With r²SCAN with HSE06 band edges, we obtain for a vacancy on the platinum sublattice in Rb2Pt(CN)4 (space group Imma, No. 74) (atomic chemical potentials pinned by the products of host decomposition) a formation energy with the Fermi level at midgap of 3.99 eV.

Calculations on tungsten substituting for tantalum in argyrodite-type Ag7TaS6 (space group Pc, No. 7) (at the defect's most favorable μ limit) with r²SCAN with HSE06 band edges (remark: further charges may be stable) yield a formation energy with the Fermi level at midgap of 0.75 eV.

Calculations on Y on La's site in hexagonal La2O3 (space group P-3m1) (in the growth that favours it most) with r²SCAN with HSE06 band edges (remark: further charges may be stable) yield a formation energy with the Fermi level at midgap of 0.40 eV.

Calculations on a vacancy on the holmium sublattice in CsHoCdTe3 (space group Cmcm, No. 63) (at the defect's most favorable μ limit) with r²SCAN+rVV10 with HSE06 band edges (remark: further charges may be stable) yield a formation energy with the Fermi level at midgap of 0.88 eV.

With r²SCAN with HSE06 band edges, we obtain for Zn on Rh's site in ZnRh2O4 (space group Fd-3m) (in the growth that favours it most) (remark: further charges may be stable) a formation energy with the Fermi level at midgap of -0.15 eV.

With r²SCAN with HSE06 band edges, we obtain for fluorine substituting for oxygen in orthorhombic perovskite CaZrO3 (8d site (0.2, 0.56, 0.7), growth conditions most favorable to the defect) (remark: further charges may be stable) a formation energy with the Fermi level at midgap of -1.13 eV.

With r²SCAN+rVV10 with HSE06 band edges, we obtain for In on Cd's site in Cu2CdGeTeSe3 (space group Cm) (in the growth that favours it most) (remark: further charges may be stable) a formation energy with the Fermi level at midgap of 0.32 eV.

With r²SCAN with HSE06 band edges, we obtain for phosphorus substituting for sulfur in α-Tb2S3 (4c site (0.12, 0.25, 0.94), most favorable growth conditions for this defect) a formation energy with the Fermi level at midgap of 0.75 eV.

Calculations on a vacancy on the bismuth sublattice in Hf2RuPdBi2 (space group I-42d, No. 122) (at the defect's most favorable μ limit) with r²SCAN with HSE06 band edges yield a formation energy with the Fermi level at midgap of 4.33 eV.

With r²SCAN with HSE06 band edges, we obtain for Mg on Sn's site in MgSnP2 (space group I-42d) (in the growth that favours it most) (remark: further charges may be stable) a formation energy with the Fermi level at midgap of 1.67 eV.

With r²SCAN with HSE06 band edges, we obtain for a lutetium-on-strontium antisite defect in SrLuCuS3 (space group Cmcm, No. 63) (at the defect's most favorable μ limit) a formation energy with the Fermi level at midgap of 0.94 eV.

With r²SCAN with HSE06 band edges, we obtain for lithium substituting for yttrium in cubic Y2O3 (8a site (0, 0, 0), most favorable growth conditions for the defect) a formation energy with the Fermi level at midgap of 1.00 eV.

Calculations on a hydrogen interstitial defect in ordered In0.75Al0.25As (space group P-43m, No. 215) (at the defect's most favorable μ limit) with r²SCAN+rVV10 with HSE06 band edges yield a formation energy with the Fermi level at midgap of 1.69 eV.

Calculations on a vacancy on the phosphorus sublattice in BeSiP2 (space group I-42d, No. 122) (at the defect's most favorable μ limit) with r²SCAN with HSE06 band edges yield a formation energy with the Fermi level at midgap of 2.53 eV.

With r²SCAN+rVV10 with HSE06 band edges, we obtain for a vacancy on the barium sublattice in BaGa2As2 (space group P2_1/c, No. 14) (at the defect's most favorable μ limit) (remark: further charges may be stable) a formation energy with the Fermi level at midgap of 1.13 eV.

Calculations on nitrogen substituting for sulfur in Cu2In2Se3S (space group C2, No. 5) (at the defect's most favorable μ limit) with r²SCAN with HSE06 band edges yield a formation energy with the Fermi level at midgap of 2.65 eV.

With r²SCAN with HSE06 band edges, we obtain for magnesium substituting for gallium in Rh2O3(II)-type Ga2O3 (at the defect's most favorable μ limit) (remark: further charges may be stable) a formation energy with the Fermi level at midgap of 1.44 eV.

Calculations on a hydrogen interstitial defect in BaV2TeO8 (space group P2_1/c, No. 14) (at the defect's most favorable μ limit) with r²SCAN with HSE06 band edges yield a formation energy with the Fermi level at midgap of 0.60 eV.

Calculations on a vacancy on the selenium sublattice in BaGa2Se4 (space group Cccm, No. 66) (crystallographic site 8l, frac. coords. 0.24 0.91 0, growth regime where the defect forms most easily) with r²SCAN+rVV10 with HSE06 band edges yield a formation energy with the Fermi level at midgap of 1.48 eV.

Calculations on nitrogen substituting for sulfur in YMgInS4 (space group Imma, No. 74) (8i site at (0.24, 0.25, 0.01), under the growth conditions most favorable for the defect) with r²SCAN with HSE06 band edges (remark: further charges may be stable) yield a formation energy with the Fermi level at midgap of 2.79 eV.

Calculations on silicon substituting for phosphorus in BeP2 (space group C2/c, No. 15) (Wyckoff position 4e (0, 0.56, 0.25), at the chemical potential limit most favorable to the defect) with r²SCAN with HSE06 band edges yield a formation energy with the Fermi level at midgap of 1.47 eV.

With r²SCAN with HSE06 band edges, we obtain for Cu on Tb's site in Tb3Cu3Sb4 (space group I-43d) (in the growth that favours it most) (remark: further charges may be stable) a formation energy with the Fermi level at midgap of 1.48 eV.

With r²SCAN with HSE06 band edges, we obtain for fluorine substituting for oxygen in Sb2(SO4)3 (space group P2_1/c, No. 14) (Wyckoff position 4e (0.09, 0.55, 0.24), at the chemical potential limit most favorable to the defect) a formation energy with the Fermi level at midgap of 0.72 eV.

Calculations on terbium substituting for lanthanum in Ruddlesden-Popper SrLa2Al2O7 (at the defect's most favorable μ limit) with r²SCAN with HSE06 band edges yield a formation energy with the Fermi level at midgap of 0.10 eV.